First-principles data

## orthorhombic CuRb2ClF3 [Aea2]
r²SCAN results
m*_DOS (electrons): 14 m₀
effective density of states for electrons at room temperature: 1.4e+21 per cm³
spacing of the two lowest conduction bands in the spin channel of the CBM: 0.00 eV
energy separation to the opposite-spin conduction band minimum: 2.76 eV
hole effective mass mh*: 5.8 m₀
valence band DOS mass: 12 m₀

## trigonal NpKCl6 [P-31c]
r²SCAN+rVV10 results
m*_DOS (electrons): 12 m₀
effective density of states for electrons at room temperature: 1.1e+21 per cm³
spacing of the two lowest conduction bands in the spin channel of the CBM: 0.00 eV
hole effective mass mh*: 34 m₀
valence band DOS mass: 16 m₀
effective valence band density of states (300 K): 1.6e+21 per cm³

## triclinic C2H6N4S [P-1]
r²SCAN+rVV10 results
m*_DOS (electrons): 6.7 m₀
effective density of states for electrons at room temperature: 4.4e+20 per cm³
ΔE to next CB: 0.19 eV
hole effective mass mh*: 7.9 m₀
valence band DOS mass: 7.1 m₀
effective valence band density of states (300 K): 4.8e+20 per cm³

## SrCrF5 [C2/c]
r²SCAN+U results
m*_DOS (electrons): 7.2 m₀
effective density of states for electrons at room temperature: 4.8e+20 per cm³
spacing of the two lowest conduction bands in the spin channel of the CBM: 0.91 eV
hole effective mass mh*: 29 m₀
valence band DOS mass: 20 m₀
effective valence band density of states (300 K): 2.2e+21 per cm³

## orthorhombic Mg4Te3S [Pmm2]
r²SCAN+rVV10 results
m*_DOS (electrons): 0.28 m₀
effective density of states for electrons at room temperature: 3.8e+18 per cm³
ΔE to next CB: 0.89 eV
hole effective mass mh*: 0.66 m₀
valence band DOS mass: 1.1 m₀
effective valence band density of states (300 K): 2.9e+19 per cm³

## triclinic CrMgP2O7 [P-1]
r²SCAN+U results
m*_DOS (electrons): 6.3 m₀
effective density of states for electrons at room temperature: 4e+20 per cm³
spacing of the two lowest conduction bands in the spin channel of the CBM: 0.42 eV
hole effective mass mh*: 33 m₀
valence band DOS mass: 18 m₀
effective valence band density of states (300 K): 1.9e+21 per cm³

## Rb2NaGaI4 [P2/m]
r²SCAN+rVV10 results
m*_DOS (electrons): 0.75 m₀
effective density of states for electrons at room temperature: 1.6e+19 per cm³
ΔE to next CB: 0.60 eV
hole effective mass mh*: 2.6 m₀
valence band DOS mass: 7.9 m₀
effective valence band density of states (300 K): 5.6e+20 per cm³

## HP-potassium triborate
r²SCAN results
m*_DOS (electrons): 0.65 m₀
effective density of states for electrons at room temperature: 1.3e+19 per cm³
ΔE to next CB: 0.92 eV
hole effective mass mh*: 5.6 m₀
valence band DOS mass: 5.5 m₀
effective valence band density of states (300 K): 3.3e+20 per cm³